Simulation summary

Q: What does r²SCAN+rVV10 give for 1L-WTe2/1L-SnS?
A: The binding energy per unit area is 19.23 meV Å⁻², the interlayer distance d is 3.59 angstrom and the potential step due to the interface dipole is -0.10 eV.

Task: estimate the r²SCAN+rVV10 result for Sc2Si (space group Pnma, no. 62).
Answer: interfacial adhesion work W_adh with Mg(0001) at the r²SCAN+rVV10 level 1.74 J m⁻², γ_int with Mg(0001) (r²SCAN+rVV10) 0.55 J m⁻² and wetting ratio Wad/2γ with Mg(0001) (r²SCAN+rVV10) 1.231

Task: estimate the GGA-PBEsol result for Br6CaLaNa (space group P3, no. 143).
Answer: lowest ω_opt(Γ) (< 0 if imaginary) 46.81 cm^-1, ε∞ (isotropic average) 4.283, mean long-wavelength refractive index 2.070 and birefringence (ne − no) 0.046

Q: What does r²SCAN give for SbTaZr (space group I4/mmm, no. 139)?
A: The average Bader volume of Zr is 16.4 Å^3, the average Bader volume of Ta is 18.3 Å^3 and the average Bader volume of Sb is 28.5 Å^3.

Task: estimate the r²SCAN result for BIr2RuSc (space group P4/mmm, no. 123).
Answer: ηQ(B) 0.00

Q: What does r²SCAN+rVV10 give for chalcopyrite-ordered As2GaIn?
A: The vibrational Helmholtz free energy at 50 K is 30 meV atom⁻¹, the vibrational Helmholtz free energy at 100 K is 25 meV atom⁻¹, the vibrational Helmholtz free energy at 200 K is 4 meV atom⁻¹, the vibrational Helmholtz free energy at 298 K is -27 meV atom⁻¹, the vibrational Helmholtz free energy at 600 K is -167 meV atom⁻¹ and the vibrational Helmholtz free energy at 1000 K is -411 meV atom⁻¹.

Q: What does non-SCC DFTB+LJ (tight binding) give for C16H30Si2 (space group P-1, no. 2) (under 2 GPa)?
A: The computed electronic band gap is 4.13 eV.

Q: What does HSE give for Ca3O6U (space group P2_1/c, no. 14)?
A: The computed electronic band gap is 4.07 eV.

Q: What does r²SCAN give for Ti2W2Co2CuAg (space group Pm) (1 + 1 superlattice)?
A: The average DOS within approximately ±0.4 eV of the Fermi level is 0.731 states/eV per atom, the G_VRH is 60.54 GPa, the Young's modulus (Voigt–Reuss–Hill average) is 164.2 GPa, the highest zone-center phonon frequency of the computed cell is 319.9 cm^-1, the ν_VRH is 0.356 and the longitudinal wave speed cL in a polycrystal is 4.942 km s⁻¹.

Task: estimate the r²SCAN result for CdZnO2 (space group P21).
Answer: E_above_hull 94 meV atom⁻¹, cohesive energy 3.41 eV atom⁻¹ and theoretical density 6.96 g/cm^3

Q: What does TM give for SZr (space group P4/nmm, no. 129) (biaxial ε∥ = +1.6%, (110) plane)?
A: The average DOS within approximately ±0.2 eV of the Fermi level is 0.696 states/eV per atom, the strain energy Es is 8.639 meV atom⁻¹ and the mean in-plane normal stress in the tension-positive convention is 4.584 GPa.

Task: estimate the HSE result for Pb3TiO5 (space group P21).
Answer: computed electronic band gap 3.56 eV

Task: estimate the r²SCAN+rVV10 result for BrGaO (space group Pca2_1, no. 29).
Answer: effective mass of holes in the a direction 1.1 m0, effective hole mass along the crystallographic c axis 1.5 m0 and hole mass along the b-axis 13 m0

Task: estimate the r²SCAN result for NRe2Zr4 (space group Fd-3m, no. 227).
Answer: interband contribution to ε2 at 0.5 eV 81, interband contribution to ε2 at 0.75 eV 60, interband contribution to ε2 at 1 eV 47, interband contribution to ε2 at 1.25 eV 35, interband contribution to ε2 at 1.5 eV 38 and interband contribution to ε2 at 2 eV 29

Task: estimate the r²SCAN+U+rVV10 result for Cl8K5Mn (space group Cmmm, no. 65).
Answer: saturation magnetization 0.10 T

Task: estimate the r²SCAN+U result for SrV4O9 (space group P4/n) (at 300 K).
Answer: κL 7.1 W/(m K), kL (no isotope scattering) 7.1 W/(m K), phonon thermal conductivity κph in grains of size 100 nm 4.4 W/(m K), lattice heat diffusivity 3.1 mm²/s, volumetric heat capacity at constant volume 2.29 MJ/(m³ K) and specific-heat-weighted anharmonic phonon linewidth in percent of frequency 1.3

Task: estimate the r²SCAN result for a neutral Mn-on-Fe antisite in MnFeB2 (space group Amm2) (24-atom cell).
Answer: average DOS within approximately ±0.4 eV of the Fermi level 0.343 states/eV per atom, spin polarization ratio near the Fermi energy -7.47 %, net spin magnetisation per cell 26.58 Bohr magnetons and max. atomic spin moment ms 2.600 Bohr magnetons

Task: estimate the r²SCAN+U result for FeO4Rb2 (space group Pnma, no. 62).
Answer: average spin moment ms per Fe site including the moments it induces 2 Bohr magnetons

Task: estimate the HSE result for CuF3H (space group P2_1/c, no. 14).
Answer: largest absolute integrated magnetization in any Cu atomic sphere 0.82 Bohr magnetons

Task: estimate the r²SCAN result for Zr6CoSb2 (space group P-62m).
Answer: elastic shear modulus 71 GPa and E 178 GPa

Q: What does GGA-PBEsol give for a thin film exposing the (110) face of Au2MgSc (around 9 angstroms thick, outermost gold swapped out for copper)?
A: The work function φ is 3.54 eV.

Task: estimate the SG4 result for LiPSr (space group P-6m2, no. 187) (biaxial ε∥ = +1.2%, (11-20) plane).
Answer: lowest ω_opt(Γ) (< 0 if imaginary) 122.7 cm^-1

Q: What does r²SCAN with HSE06 band edges give for Ti on Sr's site in Sr6TiO8 (space group Fm-3m) (in the growth that favours it most) (remark: further charges may be stable)?
A: The E_f(q = +2, EF = E_VBM) is -5.98 eV, the E_f(q = +1, EF = E_VBM) is -2.21 eV and the E_f(q = 0, EF = E_VBM) is 1.99 eV.

Q: What does HSE give for N on S's site in AgCd2AlS4 (space group I-42m)?
A: The acceptor ionization energy (1-/0) is 0.73 eV and the (1-/0) thermodynamic transition level below the conduction band edge is 1.74 eV.

Task: estimate the HSE result for F on O's site next to a vacancy of O in hexagonal La2O3 (space group P-3m1).
Answer: μ_spin(q = +3) 0 Bohr magnetons, μ_spin(q = +2) 1 Bohr magnetons and μ_spin(q = +1) 0 Bohr magnetons

Q: What does r²SCAN give for AgCu7 (space group Fmmm, no. 69)?
A: The bulk modulus K is 153 GPa.

Q: What does r²SCAN give for Ti2Ru5Al3 (space group P2/m)?
A: The a-axis length is 6.708 angstrom, the b is 3.045 angstrom, the c is 6.720 angstrom, the theoretical density is 8.252 g/cm^3, the average nearest-neighbor distance is 2.602 angstrom and the ∠(a, c) of the conventional cell is 90.06 degrees.

Task: estimate the r²SCAN result for TaV5C4 (space group C2/m).
Answer: elastic shear modulus 121 GPa and E 312 GPa

Q: What does HSE03 give for Bi2In3 (space group P-3m1, no. 164) (in the In3Sb2 lattice) (remark: without LO-TO splitting)?
A: The maximum zone-center phonon frequency (no LO-TO splitting) is 111 cm^-1.

Task: estimate the r²SCAN+U result for Tl3UF7 (space group Cm).
Answer: hole eff. mass (5° from c) 46 m0

Q: What does r²SCAN give for Ba4CuZn2Si20 (space group Ama2)?
A: The EFG Vzz (Cu) is 0.45 ×10²¹ V/m², the ηQ(Cu) is 0.30, the magnitude of CQ(Cu) is 2.37 MHz and the highest zero-field quadrupole resonance frequency of the Cu nuclei is 1.20 MHz.

Task: estimate the r²SCAN result for C3Cr2Ti2 (space group C2/m, no. 12).
Answer: magnetic moment per atom 0.00 μB/atom